{"formula": "Sc2Hf3ZrZn6", "sg": "I4mm", "xc": "HSE06", "unit cell volume [Å³]": 439.9, "number of formula units Z": 2}
{"formula": "Fe₃RuCu₂Al₆", "sg": "#107", "xc": "PET-OMat-S (machine-learned potential)", "cell volume V [Å³]": 302.0, "number of formula units Z": 2, "volume per atom [Å³]": 12.58}
{"formula": "In₂B₃P₄Sb", "sg": "#8", "xc": "PET-MAD-S 1.6 (machine-learned potential)", "cell volume V [Å³]": 351.3, "number of atoms in the cell": 20, "volume per atom [Å³]": 17.57}
{"formula": "BaAl₂Te₄", "sg": "#125", "xc": "PET-OMAD-S (machine-learned potential)", "conventional cell volume (Z = 2) [Å³]": 475.7}